According to PET-OMat-S+D3(BJ) (machine-learned potential), rhombohedral Zr3SeS5 (R3) has a cell volume V (hexagonal axes, Z = 3) of 602.3 Å³ and a volume per atom of 22.31 Å³. According to DFT-r2SCAN, NaInCr2O8·2H2O (C2/m) has a cell volume V (36 atoms) of 408.6 Å³. At the MACE-MPA-0 (machine-learned potential) level, HfZrGeO6 (I4mm) shows a cell volume V (18 atoms) of 191.6 Å³. At the DFT-HSE06 level, Ga3AlAs3Sb (R3m) shows a cell volume V (hexagonal axes, 24 atoms) of 585.9 Å³.